Computed values

* manganese bismuth selenide (space group Fd-3m): r2SCAN+rVV10 volume of the conventional unit cell (Z = 8) 1607 Å³
* Rh3SbTe5 (space group Pm): r2SCAN+rVV10 cell volume V (54 atoms) 1266 Å³
* CsGaSe3 (space group P21/c): PBEsol volume of the conventional unit cell (Z = 4) 631.4 Å³
* OsS2 (space group P42/mnm): PBEsol volume of the conventional unit cell 102.3 Å³, number of atoms in the cell 6
* ZrTi2N4 (space group Fd-3m): r²SCAN unit-cell volume 654.1 Å³, number of atoms in the cell 56
* BVCGe (space group R3m): PBE+D3(BJ) volume of the unit cell (hexagonal axes) 137.9 Å³, number of formula units Z 3
* Hf3Ta3Sn2 (space group R32): HSEsol cell volume (hexagonal axes) 473.2 Å³, number of formula units Z 3, volume per atom 19.72 Å³
* YMn4Ge6 (space group I-42m): r²SCAN conventional cell volume (Z = 2) 367.2 Å³, volume per atom 16.69 Å³
* HgZnS2 (space group Pnma): r2SCAN+rVV10 unit cell volume 349.4 Å³, number of formula units Z 4
* La2In3Al2 (space group C2/m): r²SCAN unit-cell volume 362.2 Å³, number of atoms in the cell 14
* Li3Pt3H4 (space group Pmmm): r²SCAN conventional cell volume (10 atoms) 92.90 Å³
* Pd4Au3Sn (space group I4/mmm): PET-OMAD-S (machine-learned potential) cell volume (16 atoms) 256.1 Å³
* Ni3SnSe4 (space group Amm2): r²SCAN cell volume (Z = 2) 334.1 Å³
* Sr2TeI2 (space group R-3m): SevenNet-0+D3(BJ) (machine-learned potential) cell volume V (hexagonal axes, 15 atoms) 609.9 Å³
* InAlZnO4 (space group Cm): PBE cell volume 162.6 Å³, number of atoms in the cell 14
* NaPd8 (space group I4/mmm): r²SCAN unit-cell volume (18 atoms) 273.6 Å³